Crystal & Symmetry & System & Theory & Remark & Result \\
\hline
crystalline AlTc/a-Al$_{2}$O$_{3}$ gate stack, with 4.5 O/nm² at the interface & - & - & r2SCAN with HSE06 band edges & a learned potential made the glass; doubtful & Schottky barrier to the valence band 3.766 eV \\
FePt$_{3}$ & #139 & - & DFT-PBEsol & not the ground state; doubtful & magnetocrystalline anisotropy per atom (positive favours an easy axis over an easy plane) 0.253 meV atom⁻¹ \\
La5Bi4Te & Immm & - & r2SCAN+rVV10 & - & reflectance at 450 nm 37 %; reflectance at 550 nm 37 %; reflectance at 633 nm 37 %; reflectance at 650 nm 37 % \\
Bi(CO$_{3}$)F & #189 & negative charge carriers (e⁻) & r2SCAN+SOC & - & thermoelectric power (TEP) at 900 K with doping of 1e+18 per cubic centimetre -716 uV/K; thermoelectric power (TEP) at 900 K with doping of 1e+19 per cubic centimetre -518 uV/K; thermoelectric power (TEP) at 900 K with doping of 1e+20 per cubic centimetre -323 uV/K; thermoelectric power (TEP) at 900 K with doping of 1e+21 per cubic centimetre -147 uV/K \\
MnCo$_{2}$Zn$_{2}$ & #166 & - & DFT-r2SCAN & - & PDOS(E$_{F}$) of manganese 3d orbitals per eV per atom of Mn 0.33; PDOS(E$_{F}$) of cobalt 3d orbitals per eV per atom of Co 0.69; PDOS(E$_{F}$) of zinc 3d orbitals per eV per atom of Zn 0.017 \\
Sr4V4O11 & Pm & (010) surface & DFT-r2SCAN & - & surface energy 1.08 J m-2 \\
barium cuprate & #152 & - & r2SCAN+U & - & electric field gradient (EFG) V$_{zz}$ at barium nuclei -7.93 ×10²¹ V/m²; quadrupole asymmetry parameter for barium 0.91; magnitude of e²qQ/h at the Ba site 45.2 MHz; highest zero-field quadrupole resonance frequency of the Ba nuclei 25.5 MHz; electric field gradient (EFG) V$_{zz}$ at copper nuclei 11.9 ×10²¹ V/m²; quadrupole asymmetry parameter for copper 0.52 \\
tetragonal Sm$_{2}$O$_{2}$Te(103) covered by face-centered cubic platinum(110) & - & - & r2SCAN+rVV10 & this method failed a lab check: work of separation & interface separation energy 2.16 J m-2 \\
Ti$_{4}$O (001) surface & #47 & top layer half a layer of Ti$_{2}$O, then 2 Ti & DFT-r2SCAN & - & Δz of surface Ti (positive away from the slab center) -0.26 Å; Δz of surface O (positive away from the slab center) -0.09 Å \\
Li$_{2}$SiSeO$_{6}$ & #146 & - & PBE0+SOC & - & atomic volume 9.0 Å^3/atom \\
antifluorite-structured lithium oxide (111)/iridium(001) interface & - & - & r2SCAN+rVV10 & this method failed a lab check: a work of adhesion's change between two substrates & work of interfacial separation per unit area 1.14 J m-2; effective work of adhesion min(W$_{sep}$, 2γ_metal) 1.14 J m-2; equilibrium contact angle 133 degrees \\
Y2RuSnSi & C2/m & - & DFT-r2SCAN & - & electric field gradient (EFG) V$_{zz}$ at ruthenium nuclei 3.81 ×10²¹ V/m²; quadrupole asymmetry parameter for ruthenium 0.49; magnitude of e²qQ/h at the Ru site 42.3 MHz; highest zero-field quadrupole resonance frequency of the Ru nuclei 12.2 MHz; electric field gradient (EFG) V$_{zz}$ at tin nuclei 14.7 ×10²¹ V/m²; quadrupole asymmetry parameter for tin 0.15 \\
C$_{26}$H$_{28}$Cl$_{2}$N$_{4}$O$_{2}$RuS$_{2}$ & #5 & - & r2SCAN+rVV10 & - & per-atom electron population of the occupied C(2p) states 2.9; VBM-referenced center of mass of the occupied C 2p partial DOS -5.51 eV; per-atom electron population of the occupied O(2p) states 4.8; VBM-referenced center of mass of the occupied O 2p partial DOS -3.70 eV; per-atom electron population of the occupied S(3p) states 2.5; VBM-referenced center of mass of the occupied S 3p partial DOS -6.59 eV \\
SrNi$_{2}$(AsO$_{4}$)$_{2}$·2H$_{2}$O & #12 & - & r2SCAN+U shifted to the HSE06 gap & - & direct absorption edge (α = 1 μm⁻¹) 5.64 eV; calculated E$_{onset}$ − E$_{g}$ 0.64 eV; direct absorption edge (α = 10 μm⁻¹) 6.28 eV; direct optical absorption coefficient α at λ = 589 nm 0.00 per μm; photovoltaic efficiency limit of a 0.5 μm film from direct optical transitions 0.0 % \\
TiAuZn$_{4}$ & #191 & - & DFT-r2SCAN & - & lightness (L*) 73; CIELAB a* (+ red, − green) 1; b* 5; C* value in CIELAB color space 6 \\
langbeinite thallium cadmium sulfate & - & - & r2SCAN+D3 & D3 may have made this false & formation enthalpy -1.51 eV/atom \\
C14H26N2O12Zn & P-1 & holes & r2SCAN+SOC & The holes are so heavy that they may hop rather than move in bands, which the calculation assumes & thermoelectric power (TEP) at 600 K with doping of 1e+18 per cubic centimetre 711 uV/K; thermoelectric power (TEP) at 600 K with doping of 1e+19 per cubic centimetre 512 uV/K; thermoelectric power (TEP) at 600 K with doping of 1e+20 per cubic centimetre 312 uV/K; thermoelectric power (TEP) at 600 K with doping of 1e+21 per cubic centimetre 98 uV/K \\
NdPO4 & P21/c & neutral P vacancy, P-rich & DFT-r2SCAN & - & defect formation energy (no ionic relaxation) 16.72 eV; ΔM$_{tot}$ (excluding 4f moments) 1 μ_B \\
skutterudite LaCo$_{4}$Sb$_{12}$ & - & - & DFT-r2SCAN & - & magnetisation μ$_{0M}$ 0.090 T; Fermi-level spin polarization 96 % \\
BaMgPd$_{2}$Cd$_{2}$ & #164 & - & r2SCAN-L & - & density of electronic states g(E) within roughly 0.2 eV on either side of the Fermi level 0.446 states/eV per atom \\
disilicon dinitride oxide & #36 & nearest-neighbor V$_\text{O}$–H$_\text{i}$ pair & DFT-HSE06 & v_O–H_i(+3) is lower with its parts further apart & pair binding energy (positive means attraction) for V$_\text{O}^{••}$ + H$_\text{i}^{•}$ -> (V$_\text{O}$-H$_\text{i}$)$^{•••}$ -1.81 eV \\
post-perovskite CaPtO$_{3}$ & - & temperature: 300 & DFT-r2SCAN & - & largest eigenvalue of κ$_{lat}$ (r2SCAN, phonon BTE, T = 300 K) 45.83 W m-1 K-1; Tr(κ$_{L}$)/3 of the isotopically pure material at 300 K (BTE, r2SCAN functional) 27.02 W m-1 K-1; four-phonon scattering fraction for heat-carrying modes at 300 K from the Boltzmann transport equation with r2SCAN 4.6 %; phonon MFP at 50% of cumulative κ$_{L}$ at 300 K from the Boltzmann transport equation with r2SCAN 48.0 nm; phononic thermal conductivity κ$_{ph}$ parallel to the crystallographic a axis at 300 K from the BTE at the r2SCAN level 45.83 W m-1 K-1; κ$_{lat}$,b (300 K, BTE, r2SCAN) 12.17 W m-1 K-1 \\
Cd$_{3}$(SeO$_{3}$)$_{2}$Cl$_{2}$ & #12 & - & DFT-r2SCAN & - & E above hull 23 meV atom⁻¹; atomisation energy per atom 3.30 eV/atom; ρ$_{calc}$ 4.86 g/cm³ \\
hexagonal aluminum nitride (10$\bar{1}$0) covered by monoclinic InGa$_{3}$N$_{4}$(010) [wurtzite (11-20)] & - & - & r2SCAN+rVV10 & - & interface separation energy 1.83 J m-2; shortest interatomic distance across the interface 1.92 Å; interfacial dipole energy 0.09 eV \\